Q: What does rev-vdW-DF2 give for Heusler ScPd2Sn in Fm-3m, No. 225 (+1% [001] uniaxial strain)?
A: The electronic density of states near the Fermi level (within about 0.2 eV) is 0.511 states/eV per atom, the ⟨vF⟩ is 4.866 10⁵ m/s, the strain energy Es is 0.184 meV/atom and the σ_uniaxial (tensile > 0) is 0.316 GPa.

Q: What does OFR2 give for Cr5AlSi4 in P4/mmm, No. 123?
A: The electronic density of states near the Fermi level (within about 0.2 eV) is 0.665 states/eV per atom and the max. atomic spin moment ms is 2.269 Bohr magnetons.

Q: What does vdW-DF give for CrB-type ScSi (under an applied pressure of 2 GPa)?
A: The electronic density of states near the Fermi level (within about 0.2 eV) is 0.537 states/eV per atom and the ⟨vF⟩ is 4.128 10⁵ m/s.

Q: What does r2SCAN+D3(BJ) give for PdCu in C2/m, No. 12?
A: The electronic density of states near the Fermi level (within about 0.2 eV) is 0.452 states/eV per atom and the ⟨vF⟩ is 4.968 10⁵ m/s.

Task: estimate the r2SCAN+SOC result for LuNb2Al4 in I4/mmm, No. 139 (+3% biaxial (001) strain at constant perpendicular cell length).
Answer: electronic density of states near the Fermi level (within about 0.2 eV) 0.469 states/eV per atom, strain energy Es 29.29 meV/atom and average in-plane stress (σxx + σyy)/2 (tensile > 0) 8.015 GPa

Task: estimate the PBEsol result for Ru2AlP in P4/mmm, No. 123.
Answer: electronic density of states near the Fermi level (within about 0.2 eV) 0.163 states/eV per atom, ⟨vF⟩ 7.789 10⁵ m/s, Hill shear modulus 116.2 GPa, Young's modulus (Voigt–Reuss–Hill average) 301.8 GPa, elastic tensor component C11 511.6 GPa and elastic tensor component C12 120.9 GPa

Task: estimate the LDA result for the (100) facet of Zr2CoNi in P2_1/m, No. 11 (t_film = 9.8 Å).
Answer: electronic density of states near the Fermi level (within about 0.2 eV) 0.932 states/eV per atom

Q: What does TPSS give for PbRhO3 in P63/mmc (on the lattice of BaRhO3)?
A: The electronic density of states near the Fermi level (within about 0.2 eV) is 0.545 states/eV per atom.

Q: What does r2SCAN give for Sc4AsTeSeS in P2/m, No. 10 (cell parameters taken from Sc4SbTeSeS)?
A: The electronic density of states near the Fermi level (within about 0.2 eV) is 0.523 states/eV per atom.

Q: What does LDA give for NiCo6In in P4/mmm, No. 123?
A: The electronic density of states near the Fermi level (within about 0.2 eV) is 1.438 states/eV per atom, the spin polarization near the Fermi level is -69.94 %, the max. atomic spin moment ms is 1.602 Bohr magnetons, the spin-orbit-induced magnetic anisotropy energy (positive for an easy axis) is 0.031 meV/atom, the magnetocrystalline anisotropy constant K (K > 0 for an easy axis) is 0.454 MJ/m³ and the orbital magnetic moment of the most magnetic element is 0.078 Bohr magnetons.

Q: What does HSE06 give for TiBi in P213 (on the lattice of ZrBi)?
A: The electronic density of states near the Fermi level (within about 0.2 eV) is 0.521 states/eV per atom, the Hill shear modulus is 13.66 GPa, the Young's modulus (Voigt–Reuss–Hill average) is 37.55 GPa, the elastic tensor component C11 is 87.27 GPa, the elastic tensor component C12 is 31.42 GPa and the elastic tensor component C44 is 8.08 GPa.

Task: estimate the optB86b-vdW result for W5MoSi2 in P-4m2.
Answer: electronic density of states near the Fermi level (within about 0.2 eV) 0.445 states/eV per atom

Q: What does r2SCAN give for NiCuIn4 in P4/mmm, No. 123?
A: The electronic density of states near the Fermi level (within about 0.2 eV) is 0.340 states/eV per atom, the direction-averaged Drude plasma frequency is 7.530 eV, the in-plane Drude plasma frequency is 7.670 eV, the c-axis Drude plasma frequency is 7.242 eV, the ρ0λ averaged over transport directions is 9.997 10⁻¹⁶ Ω m² and the (ρλ)_ab is 9.633 10⁻¹⁶ Ω m².

Q: What does SCAN give for Al in Fm-3m?
A: The electronic density of states near the Fermi level (within about 0.2 eV) is 0.370 states/eV per atom and the ⟨vF⟩ is 15.26 10⁵ m/s.

Task: estimate the HSE06 result for Pb2Ge3 in C2/m, No. 12 (cell parameters taken from Sn2Ge3).
Answer: electronic density of states near the Fermi level (within about 0.2 eV) 0.065 states/eV per atom

Q: What does WC give for BaCaMn4Bi4 in Pm (remark: not the ground state)?
A: The electronic density of states near the Fermi level (within about 0.2 eV) is 0.670 states/eV per atom, the spin polarization near the Fermi level is -11.44 % and the max. atomic spin moment ms is 3.458 Bohr magnetons.

Task: estimate the HSE06+D3(BJ) result for NbMo2Se4Te2 in Cm, No. 8.
Answer: electronic density of states near the Fermi level (within about 0.2 eV) 0.410 states/eV per atom

Task: estimate the PBEsol result for SrAg2Si2 in I4/mmm, No. 139 (cell parameters taken from SrAg2Zn2).
Answer: electronic density of states near the Fermi level (within about 0.2 eV) 0.332 states/eV per atom, direction-averaged Drude plasma frequency 5.367 eV, in-plane Drude plasma frequency 4.884 eV, c-axis Drude plasma frequency 6.221 eV, ρ0λ averaged over transport directions 14.35 10⁻¹⁶ Ω m² and (ρλ)_ab 17.02 10⁻¹⁶ Ω m²

Q: What does LDA give for TiRh5 in Cmmm, No. 65?
A: The electronic density of states near the Fermi level (within about 0.2 eV) is 1.083 states/eV per atom.

Q: What does LDA give for ZrNbCN in Pmma, No. 51 ((001)-plane biaxial strain: -0.5%)?
A: The electronic density of states near the Fermi level (within about 0.2 eV) is 0.237 states/eV per atom.

Task: estimate the HSE06 result for Mg2Ag6B in Fm-3m (on the lattice of Mg2Pt6B).
Answer: electronic density of states near the Fermi level (within about 0.2 eV) 0.210 states/eV per atom

Task: estimate the revTPSS result for Zr2Sn in I4/mcm, No. 140.
Answer: electronic density of states near the Fermi level (within about 0.2 eV) 0.520 states/eV per atom

Q: What does r2SCAN give for the (100) facet of Ti2NiAl in I4/mmm, No. 139 (t_film = 10.3 Å)?
A: The electronic density of states near the Fermi level (within about 0.2 eV) is 0.983 states/eV per atom.

Task: estimate the mBEEF result for Ca2AgY in P4mm, No. 99.
Answer: electronic density of states near the Fermi level (within about 0.2 eV) 1.020 states/eV per atom and ⟨vF⟩ 2.910 10⁵ m/s

Task: estimate the N12 result for Ru4NiGe5 in C2/m, No. 12.
Answer: electronic density of states near the Fermi level (within about 0.2 eV) 0.646 states/eV per atom

Task: estimate the PBEsol result for Y3AlN in Pm-3m, No. 221 (+1.6% biaxial (111) strain at constant perpendicular cell length).
Answer: electronic density of states near the Fermi level (within about 0.2 eV) 0.399 states/eV per atom, direction-averaged Drude plasma frequency 3.127 eV, in-plane Drude plasma frequency 3.128 eV, c-axis Drude plasma frequency 3.127 eV, ρ0λ averaged over transport directions 22.82 10⁻¹⁶ Ω m² and (ρλ)_ab 22.74 10⁻¹⁶ Ω m²

Q: What does HISS+SOC give for Ge4SiC3 in P3m1, No. 156?
A: The electronic density of states near the Fermi level (within about 0.2 eV) is 0.138 states/eV per atom.

Q: What does rVV10 give for Ba3BiAs4 in Immm (remark: doubtful)?
A: The electronic density of states near the Fermi level (within about 0.2 eV) is 0.414 states/eV per atom.

Q: What does LDA give for Sb2AsS2 in C2/m, No. 12?
A: The electronic density of states near the Fermi level (within about 0.2 eV) is 0.034 states/eV per atom.

Task: estimate the PBEsol result for the (110) facet of ScHfCoZn in P4mm, No. 99 (t_film = 9.0 Å).
Answer: electronic density of states near the Fermi level (within about 0.2 eV) 0.832 states/eV per atom and max. atomic spin moment ms 0.000 Bohr magnetons

Task: estimate the optB88-vdW result for Ru7Cu in Cmm2, No. 35.
Answer: electronic density of states near the Fermi level (within about 0.2 eV) 0.979 states/eV per atom

Q: What does PBEsol+SOC give for LiRh2NiC in P4/mmm, No. 123 (cell parameters taken from MgRh2NiC)?
A: The electronic density of states near the Fermi level (within about 0.2 eV) is 0.883 states/eV per atom and the max. atomic spin moment ms is 0.006 Bohr magnetons.